First-principles data

We ran DFT-HSE06 on the Vac(Se) defect in Ga4 S1 Se3 (space group P63mc, #186) (Wyckoff position 2a (0, 0, 0.36)) and found that its (-/0) acceptor level above the valence band is 1.41 eV, its (-/0) acceptor level below the conduction band is 0.57 eV, its (2-/-) double acceptor level above the valence band is 1.71 eV and its (2-/-) double acceptor level below the conduction band is 0.27 eV.